RS-DDH gives K1 O4 Se1 in No. 2 a calculated E$_g$^dir of 7.527 eV.
r2SCAN predicts that I3 K1 O13 V2 in No. 46 has a m$_e$* (DOS) of 3.4 m0, an effective density of states in the conduction band at 300 K of 1.6e+20 cm⁻³, an energy offset of the second conduction band from the first of 0.05 eV, a hole effective mass of 2.3 m0, a valence-band density-of-states effective mass of 4.5 m0 and a VB effective density of states at 300 K of 2.4e+20 cm⁻³.